Simulation summary

| compound | space group | functional | remark | total spin moment [μB per formula unit] |
|---|---|---|---|---|
| KLiCdTe2 | P3m1 | r2SCAN+rVV10 | - | 0.00 |
| Ba2TaO4 | I4/mmm | DFT-HSE06 | - | 0.00 |
| Pt5Ga3 | Cmmm | DFT-r2SCAN | - | 0.00 |
| Ruddlesden–Popper La2Ag2Ti3O10 | - | DFT-r2SCAN | - | 0.00 |
| TiCo5 | F-43m | DFT-r2SCAN | doubtful; another spin order may be lower | 7.47 |
| CsW2(NO2)F14 | P-1 | r2SCAN+rVV10 | - | 0.00 |
| GdMnCu4 | F-43m | DFT-r2SCAN | the magnetic order is undecided | 0.00 |
| MnFe8P | P63/mmc | DFT-r2SCAN | - | 23.27 |
| NiTi7V7O24(PO4) | P1 | r2SCAN+U | the magnetic order is undecided | 8.00 |
| WMo2Co2 | I4mm | DFT-PBEsol | another spin order may be lower | 1.51 |
| CaLuCuS3 | Pnma | DFT-r2SCAN | - | 0.00 |
| Mg6B11N2 | R-3m | DFT-r2SCAN | - | 0.00 |
| Mn3Pt12In | Im-3m | DFT-r2SCAN | - | 14.09 |
| CsAgCrF6 | Imma | PBE+U | - | 0.00 |
| Co7Fe2Si3O16 | R3m | DFT-r2SCAN | - | 15.00 |
| Pb2As2O7 | C2 | DFT-r2SCAN | - | 0.00 |